Computed values

* Al2MgY [P4/mmm]: r2SCAN meta-GGA volume of the conventional unit cell (Z = 1) 83.28 Å³, volume per atom 20.82 Å³
* CS2Sc4Se [I4/mmm]: BEEF-vdW volume of the conventional unit cell (16 atoms) 280.6 Å³
* GaLaRh [P-62m]: r2SCAN meta-GGA volume of the conventional unit cell (Z = 3) 187.2 Å³, volume per atom 20.80 Å³
* Bi2CsF7 [Cmmm]: DFT (PBEsol) volume of the conventional unit cell (20 atoms) 390.6 Å³
* MoC [P3m1]: PET-OMat-S (machine-learned potential) volume of the conventional unit cell (Z = 10) 238.9 Å³
* CdMg3P3Rb [Pmm2]: DFT-LDA volume of the conventional unit cell 183.1 Å³, number of formula units Z 1, volume per atom 22.89 Å³
* ScCoNiGa [F-43m]: r2SCAN meta-GGA volume of the conventional unit cell (16 atoms) 216.0 Å³
* AcAsOZn [P4/nmm]: HSE06 hybrid DFT volume of the conventional unit cell 163.4 Å³, number of atoms in the cell 8, volume per atom 20.43 Å³
* AlAsGa3Sb3 [Amm2]: PET-MAD-S 1.6 (machine-learned potential) volume of the conventional unit cell (16 atoms) 441.1 Å³, volume per atom 27.57 Å³
* BaCo2In8Rh4Sr [P2/m]: r2SCAN meta-GGA volume of the conventional unit cell (16 atoms) 345.3 Å³, volume per atom 21.58 Å³
* GeLa2Ru2Si [P4mm]: r²SCAN+SOC volume of the conventional unit cell 131.3 Å³, number of formula units Z 1
* Fe2Pt2Rh3 [C2/m]: DFT (PBEsol) (remark: not the ground state) volume of the conventional unit cell (Z = 2) 189.0 Å³
* AgMgZn2 [P4/mmm]: vdW-DF-cx volume of the conventional unit cell (Z = 1) 63.98 Å³
* AlCr8Nb3 [R3m]: DFT (PBE) volume of the conventional unit cell (hexagonal axes, 36 atoms) 492.1 Å³
* rock-salt SnSe [Fm-3m]: DFT (PBEsol) volume of the conventional unit cell (Z = 4) 209.8 Å³
* CuMgY2 [P4mm]: N12 volume of the conventional unit cell 94.92 Å³, number of formula units Z 1